Computed values

rVV10 run on WSnSe4 (P3m1) finished: unit cell volume (6 atoms) = 148.0 Å³, volume per atom = 24.67 Å³
DFT (PBEsol) run on ScRhSnAl4 (P4/mmm) finished: unit cell volume = 123.5 Å³, number of atoms in the cell = 7